Simulation summary

chalcopyrite ZnSiN2, -1% (110) biaxial strain / HSE06 / calculated direct gap E_g,dir 4.726 eV / total energy per atom referenced to zero strain 2.914 meV/atom / average in-plane stress (tensile positive) -4.595 GPa
In2Ga2BAs5 (Cm, monoclinic), under uniaxial strain of +2% in the [100] direction / HSE06 / calculated direct gap E_g,dir 0.761 eV / total energy per atom referenced to zero strain 3.770 meV/atom / uniaxial tensile stress (negative in compression) 2.056 GPa
MgSO4 (I-4) / HSE06 / calculated direct gap E_g,dir 7.431 eV
NaMg2AlSe4(100) surface (I-42m, tetragonal), 6.3-Å-thick slab / SOGGA / calculated direct gap E_g,dir 1.591 eV
Ca3YNP2 (Immm, orthorhombic), +1.5% strain along the [001] axis, no transverse cell relaxation / TASK / calculated direct gap E_g,dir 1.794 eV
MgCd2S3 (Immm, orthorhombic), strained +1.5% in shear between [010] and [001] / HSE06 / calculated direct gap E_g,dir 1.699 eV
ZnO (P6_3mc, hexagonal), -0.5% (11-20) biaxial strain / GW (G0W0 from r²SCAN) / calculated direct gap E_g,dir 2.217 eV [experiment: unstrained ZnO (wurtzite, P63mc): band gap 3.4 eV (300 K)]
Zn3InAlTe6 (R3) / evGW0@PBEsol / calculated direct gap E_g,dir 2.099 eV